Simulation summary

rhombohedral ZnInGaO4 in R3m, K on the In site (KIn) / HSE06 (remark: further charges may be stable) / emission width at 300 K (electron capture at charge -1) 0.61 eV
BiCdS2Br in C2/m, Sn on Bi's site / r2SCAN with HSE06 band edges (remark: further charges may be stable) / emission width at 300 K (electron capture at charge 0) 0.44 eV